DFT results

[r²SCAN] monoclinic MgBa2Si2O7, calculated at 600 K: frequency below which heat is carried in 100 nm grains (50%) = 63 cm-1, frequency below which heat is carried in 100 nm grains (90%) = 486 cm-1
[r2SCANh] Mg16Sn15AsO48 (space group R3): theoretical band gap = 1.2 eV
[r2SCAN with HSE06 band edges] Ca4P6O19 (space group P-1), N-for-O substitution, Wyckoff 2i, at 0.39 0.73 0.72 in direct coordinates: transition level above valence band (+1/0) = 0.25 eV, transition level below conduction band (+1/0) = 7.19 eV, transition level above valence band (0/-1) = 1.91 eV, transition level below conduction band (0/-1) = 5.53 eV
[GGA-PBEsol] Mo3TaSe6Te2 (space group P3m1), Bi-for-Se substitution (site 1 of 6), 1/18 substitution: density of states within about 0.4 eV of the Fermi level = 0.412 states/eV per atom, net spin moment of the cell = 0.000 μB, largest spin moment on one atom = 0.000 μB
[r²SCAN] SrCaPd2Ga2 (space group P-3m1): nearest neighbours (Pd–Ga) = 2.52 Å, nearest neighbours (Ca–Pd) = 3.14 Å, nearest neighbours (Sr–Ga) = 3.38 Å
[GGA-PBEsol] YAsTe (space group Pnma), sheared by +1.5% between the [001] and [100] axes (remark: doubtful): reflectance at 589 nm = 34.21 %, extinction coefficient at 589 nm = 1.589
[r²SCAN] SrIrGa (space group P4/nmm), (001) surface, ending in Sr over Ga: outer atoms move out from slab middle (Sr) = 0.00 Å
[r²SCAN] Ho2EuS4 (space group Pnma): mean Bader basin volume (Eu) = 20.1 Å³, mean Bader basin volume (Ho) = 15.2 Å³, mean Bader basin volume (S) = 29.0 Å³
[r2SCAN+D3(BJ)] NbOCl2Br (space group C2/m), P = 2 GPa: lowest optical phonon at the zone centre (negative if imaginary) = -97.78 cm⁻¹
[r²SCAN] V2MoSnH (space group Ama2): bulk modulus = 192 GPa
[r²SCAN] PdIrCo (space group Pmmn): plasma frequency = 4.91 eV, rms Fermi velocity = 3.77 ×10⁵ m/s, resistivity times mean free path = 8.65 ×10⁻¹⁶ Ω m², lowest plasma frequency = 4.16 eV, highest plasma frequency = 5.99 eV, resistivity times mean free path along best axis = 5.67 ×10⁻¹⁶ Ω m²
[r²SCAN] Zr2ON2 (space group P1): theoretical least direct gap = 2.07 eV